First-principles data

YMo2Mn [I4/mmm, tetragonal]
functional: r²SCAN
remark: the magnetic order is undecided
total magnetic moment: 3.1 μB/formula unit

Ca2TaMoO6 [C2/m]
functional: r²SCAN+U
total spin moment: 0.00 μB/formula unit

Ba2Sr6Ir [Fm-3m, cubic]
functional: r²SCAN
total magnetic moment per formula unit: 0.50 μB

YHfSe2F3 [Imm2, orthorhombic]
functional: r²SCAN
net magnetic moment: 0.00 μB/formula unit